First-principles data

Crystal, Theory, Remark, Bulk static εr of the film material along the surface normal, Bulk high-frequency dielectric constant of the film material along the film normal
cubic ZrO2 (110)/fcc Ni (110), r²SCAN+rVV10, this method missed its lab check, 37.8, 5.33
rhombohedral AlF3 (01-12)/cubic TaN (100), r²SCAN+rVV10, this method missed its lab check, 4.84, 1.98
"cubic ZrO2 (111) (distorted by relaxation)/fcc Pt (111), which rearranged", r²SCAN+rVV10, this method missed its lab check, 37.8, 5.33
P42/mnm MgF2(100) on I4/mmm WSi2(001), r²SCAN+rVV10, this method missed its lab check, 5.29, 1.96
orthorhombic SrZrO3 (010)/cubic Ir (100), r²SCAN+rVV10, this method missed its lab check, 36.0, 4.25
cubic ZrO2 (111) (distorted by relaxation)/β-Mo2N (001), r²SCAN+rVV10, this method missed its lab check, 37.8, 5.33
tetragonal HfO2 (100) (distorted by relaxation)/cubic RuAl (110), r²SCAN+rVV10, this method missed its lab check, 89.9, 4.92